First-principles data

When Hf₄AuS₈ (F4̄3m, #216) is calculated with DFT (PBEsol), the near-Fermi-level density of states (DOS, window half-width ≈ 0.4 eV) is 0.287 states/eV per atom, the VRH shear modulus G is 24.65 GPa, the Young's modulus (Voigt–Reuss–Hill average) is 66.25 GPa, the elastic stiffness c11 is 92.61 GPa, the elastic stiffness c12 is 59.65 GPa and the elastic stiffness c44 is 32.30 GPa.
We ran r²SCAN with HSE06 band edges on Si on As's site in PtAs2 (Pa-3) (in the growth that favours it most) and found that its E_form at the VBM (q = 0) is 0.50 eV and its E_form at the VBM (q = -1) is 0.51 eV.
We ran DFT (r2SCAN) on the (100) surface of ScPtBi (F-43m) (ending in half a plane of Pt over ScBi) and found that its work function φ is 3.92 eV.
When TiWSeTe₃ (P3m1, #156) is calculated with DFT (LDA), the near-Fermi-level density of states (DOS, window half-width ≈ 0.2 eV) is 0.437 states/eV per atom.
We ran PET-MAD-S 1.6 (machine-learned potential) on Ag₂ZnHfTe₄ (I4̄2m, #121) and found that its lowest optical-branch frequency at the BZ center (negative for an imaginary mode) is 30.79 cm^-1.
When a magnesium-on-copper substitution (Mg_Cu) in CuGa₂AsS₂ (I4̄m2, #119) is calculated with hybrid DFT (HSE06), the E(0/+1) - E_VBM is 1.15 eV and the E_CBM - E(0/+1) is 0.02 eV.
When Ag₂IrF₆ (C2/m, #12) is calculated with DFT (r2SCAN), the Ir atomic magnetic moment μ(Ir) is 0.49 Bohr magnetons.
When Pb3Sn3S4Se2 (P3m1) (-2% uniaxial strain along [11-20]) is calculated with hybrid DFT (HSE06) (remark: doubtful: the cells may differ in a second way, such as a distortion that only some of them made, so their differences needn't come from the stated change), the V/N is 26.7 Å³ per atom.